DFT results

Formula; Space group; Case; Method; Remark; Result
InSbSe3; Cmc21; -1.5% uniaxial strain along [100]; DFT-LDA; -; mean atomic volume 25.5 Å3/atom
orthorhombic Fe₃Sr₂O₃Se₂; Pbam; -; r²SCAN; without LO-TO splitting; top zone-centre optical mode 506 cm⁻¹